Simulation summary

Crystal; Space group; Case; Functional; Remark; Result
O1-NiO2; -; uniaxial strain ∥ [1-100]: -0.8%; HSE06+D3; without LO-TO splitting; highest zone-center phonon frequency 714 cm-1
tetragonal BaPdIn2Ge; #107; -; r2SCAN; -; "reflectance (450 nm) 56 %; reflectance (550 nm) 60 %; reflectance (633 nm) 53 %; reflectance (650 nm) 53 %"
monoclinic Zn3Mo2O9(001)/monoclinic YTaO4(010) interface; -; -; r²SCAN+rVV10 with HSE06 band edges; -; "valence offset (film less substrate) 0.869 eV; conduction offset (film less substrate) -0.359 eV"
orthorhombic Ta5Ru6Cu; #71; -; PBEsol+DMFT at 600 K with a fixed double counting, paramagnetic; -; "paramagnet's gap by DMFT 0.0 eV; mass enhancement by DMFT 1.10; electronic heat capacity coefficient γ by DMFT, per formula unit 17.4 mJ/(mol K²); instantaneous local moment by DMFT 1.49 μB; lasting local moment by DMFT 0.11 μB"
double perovskite Ba2InTaO6; -; H interstitial (H_{i}); r²SCAN with HSE06 band edges; further charges may be stable; "transition level above valence band (+1/-1) 4.08 eV; transition level below conduction band (+1/-1) 1.80 eV"
monoclinic Mg3CuS3Se; #8; at the lattice parameters of Mg3CdS3Se; r2SCAN; -; lowest optical phonon at the zone centre (negative if imaginary) 76.12 cm⁻¹
tetragonal BaCuSF; #129; La substituting for Ba (La_{Ba}), optimal growth conditions for forming the defect; r²SCAN with HSE06 band edges; further charges may be stable; formation energy with Fermi level at valence band top (charge +1) -0.38 eV
orthorhombic TlMnP3O9; #62; -; r²SCAN+U; -; "electrons per atom (filled shells, P 3p) 1.1; band centre from the valence band top (filled shells, P 3p) -6.94 eV; electrons per atom (filled shells, O 2p) 5.0; band centre from the valence band top (filled shells, O 2p) -4.27 eV"
La3Pd3Au2; P-62m; -; r2SCAN; -; "colour CIELAB (L*) 69; colour CIELAB (a*) 1; colour CIELAB (b*) -2; colour CIELAB (C*) 2"
orthorhombic Cu2AuSi; #62; -; r2SCAN; -; "nearest neighbours (Cu–Si) 2.38 Å; nearest neighbours (Au–Si) 2.46 Å"
tetragonal Tl2MnSnTe4; #121; -; HSEsol; -; net magnetic moment 0.00 μB/atom
CrGeSe3; R-3; -; r²SCAN+rVV10; -; band centre from the valence band top (filled shells, Se 4p) -2.54 eV